Calculated properties

At the r²SCAN + SOC level, Ag₃SbSe₂S₂ (C2) (remark: The undoped crystal's own electrons and holes change the coefficient by 10 μV/K or more up to 10¹⁸ per cm³ at 600 K and up to 10¹⁹ at 900 K, and the second set's often at heavier doping and lower temperature too. Those values, of which some even have their sign reversed, hang on the gap, and on giving electrons and holes the same relaxation time. r2SCAN usually makes a gap too narrow. HSE06 gives these bands a gap of 1.07 eV) shows a undoped conductivity over relaxation time (300 K) of 2.3e-05 ×10¹⁸ per Ω m s, a undoped conductivity over relaxation time (600 K) of 0.016 ×10¹⁸ per Ω m s and a undoped conductivity over relaxation time (900 K) of 0.19 ×10¹⁸ per Ω m s.
At the r²SCAN with HSE06 band edges level, a Zr substitutional on La in YLa₃O₆ (Ia3̄) (defect formation energy minimized over growth conditions) (remark: further charges may be stable) shows a formation energy with Fermi level in mid gap of -1.25 eV.
At the DFT-r2SCAN level, Gd₂CI (P6₃/mmc) shows a field gradient Vzz (Gd) of 11.2 ×10²¹ V/m², a field gradient's asymmetry (Gd) of 0.00, a quadrupole coupling size (Gd) of 343 MHz, a highest NQR line (Gd) of 171 MHz, a field gradient Vzz (C) of 0.49 ×10²¹ V/m² and a field gradient's asymmetry (C) of 0.00.
According to DFT-HSE06, yttrium oxyselenide (P6₃/mmc) has a computed least direct gap of 3.20 eV, a computed band gap with spin-orbit coupling of 2.95 eV and a computed least direct gap with spin-orbit coupling of 3.05 eV.
According to DFT-r2SCAN, Ca2LuY2Co5C5 (P42/mmc) has an energy of formation of -0.19 eV per atom.
At the DFT-r2SCAN level, RhNiCaAs₂ (P4/nmm) (remark: metallic, and in good metals electrons carry most of the heat) shows a bulk over shear modulus of 2.72, a longitudinal sound speed of 5.09 km/s, a transverse sound speed of 2.53 km/s, a mean sound speed of 2.84 km/s, a Debye temperature of 330 K and a minimum lattice thermal conductivity of 0.86 W/(m K).
According to r²SCAN+rVV10, Cr₄Hf (P4/nmm) has a density of 8.70 g/cm³, an energy above competing phases of 75 meV/atom, a cohesive energy of 4.26 eV/atom and a states at Fermi level of 0.31 per eV per atom.
According to r²SCAN+U, PdNi₃Cs₂F₁₂ (R3̄m) has an electrons per atom (filled shells, F 2p) of 5.7 and a band centre from the valence band top (filled shells, F 2p) of -3.70 eV.
According to DFT-r2SCAN, the (101) facet of FeCe₂BaS₅ (I4/mcm) (terminated by 1.5 S (out of 2 S) over Ce, from the bulk band edges) has a surface ionization energy of 4.73 eV.
According to LC-ωPBE, ordered Ga₀.₄Sc₀.₆N (C2/m) has a lowest optical phonon at the zone centre (negative if imaginary) of -28.41 cm⁻¹.
According to DFT-HSE06, W₂NaK₃O₈ (C2/c) has a computed band gap of 6.55 eV.
According to DFT-HSE06, TiK₂O₂Se (Cmcm) has a computed least direct gap of 3.29 eV.
According to DFT-HSE06, RhAsS (P2₁3) has a computed least direct gap of 2.27 eV.
At the r²SCAN+U level, SrCrF4 (I4/mcm) (at 600 K) shows a frequency below which heat is carried (50%) of 49 cm-1 and a frequency below which heat is carried (90%) of 172 cm-1.
According to r²SCAN+rVV10 shifted to the HSE06 gap, FeSb₂Se₄ (C2/m) has a refractive index at 589 nm (nearly perpendicular to the ab plane) of 3.95, a refractive index at 589 nm (at 41° from a) of 4.48 and a refractive index at 589 nm (at 41° from b) of 4.74.
According to DFT-r2SCAN, AuInGa (F-43m) has a colour CIELAB (L*) of 87, a colour CIELAB (a*) of -3, a colour CIELAB (b*) of -8 and a colour CIELAB (C*) of 9.
At the DFT-r2SCAN level, TiPd7 (Fm-3m) (remark: without LO-TO splitting) shows a top optical phonon of 235 cm⁻¹.
At the DFT-PBEsol level, BiLa₄Mg₄Sb₃O₂ (Amm2) shows a volume of 23.1 Å³ per atom.
At the DFT-r2SCAN level, Nb₈RaO₁₄ (Pbam) shows a density of 6.84 g/cm³, an energy above competing phases of 7 meV/atom and a cohesive energy of 6.79 eV/atom.
According to DFT-r2SCAN, wurtzstannite copper cadmium germanium sulfide has a density of 4.62 g/cm³, an energy above competing phases of -3 meV/atom and a cohesive energy of 3.58 eV/atom. Measurements on it find a density of 4.6067 g/cm³ (orthorhombic, X-ray density).
According to DFT-r2SCAN, ScNi4In (F-43m) has a nearest neighbours (Ni–Ni) of 2.41 Å, a nearest neighbours (Ni–In) of 2.83 Å and a nearest neighbours (Sc–Ni) of 2.83 Å.
According to r²SCAN shifted to the HSE06 gap, Mg₂AgRbF₆ (P4/mmm) has a refractive index at long wavelengths of 1.50, an electronic permittivity of 2.26, a refractive index at 589 nm of 1.51, a birefringence at long wavelengths of 0.001, a birefringence at 589 nm of 0.001 and a Abbe number of 87.
According to r²SCAN + SOC, electrons in the conduction band of silver(I) arsenate (P4̄3n) (remark: The undoped crystal's own electrons and holes change the coefficient by 10 μV/K or more up to 10¹⁹ per cm³ at 300 K, up to 10¹⁹ at 600 K and up to 10²⁰ at 900 K, and the second set's often at heavier doping and lower temperature too. Those values hang on the gap, and on giving electrons and holes the same relaxation time. r2SCAN usually makes a gap too narrow. HSE06 gives these bands a gap of 1.23 eV) has a Seebeck coefficient at 600 K (doping 1e+18 per cm³) of -83 μV/K, a Seebeck coefficient at 600 K (doping 1e+19 per cm³) of -92 μV/K and a Seebeck coefficient at 600 K (doping 1e+20 per cm³) of -81 μV/K.
According to r²SCAN+U, K₂Mn₃V₂O₁₁C (P6₃/m) has an electrons per atom (filled shells, K 3p) of 6.0, a band centre from the valence band top (filled shells, K 3p) of -12.53 eV, an electrons per atom (filled shells, Mn 3d) of 5.1, a band centre from the valence band top (filled shells, Mn 3d) of -2.49 eV, an electrons per atom (filled shells, V 3d) of 2.9 and a band centre from the valence band top (filled shells, V 3d) of -4.41 eV.